Formula	Symmetry	Method	Result
La6NiRh2	P21/c	r²SCAN	unit cell volume (Z = 2) 540.0 Å³; volume per atom 30.00 Å³
CaMgS2	R-3m	r²SCAN	unit cell volume (hexagonal axes, Z = 3) 242.9 Å³
Ni17Al12Si20	I-43m	r²SCAN	unit cell volume (98 atoms) 1302 Å³
GeSiO4	P3121	r²SCAN	unit cell volume (18 atoms) 235.1 Å³